Simulation summary

## tetragonal MoSi2
PET-OMATPES (a learned potential that was trained on r2SCAN), at its own relaxed structure and not DFT's results
volume of the unit cell (Z = 2): 80.28 Å³
volume per atom: 13.38 Å³

## N4NbTi3 (Pm-3m)
PET-OMAD-S (machine-learned potential) results
unit-cell volume: 76.88 Å³
number of formula units Z: 1

## Al4CoMnNi2 (P4/mmm)
r²SCAN results
remark: doubtful: a missing or small moment may come from starting with too little spin, or none
volume of the conventional unit cell (8 atoms): 93.50 Å³

## As2LaPd2 (I4/mmm)
LAK results
volume of the conventional unit cell: 205.1 Å³
number of atoms in the cell: 10

## MnS6Ti2 (P-3m1)
HSE results
unit cell volume (9 atoms): 197.2 Å³
volume per atom: 21.91 Å³

## CuInTe2 (I-42d)
PBE+D3 results
unit-cell volume: 487.5 Å³
number of atoms in the cell: 16

## AgIrSc2 (P4/mmm)
GGA-PBEsol results
conventional cell volume: 70.01 Å³
number of atoms in the cell: 4

## O8ScTa2Y (I-4)
MACE-MPA-0 (machine-learned potential) results
unit-cell volume: 289.2 Å³
number of atoms in the cell: 24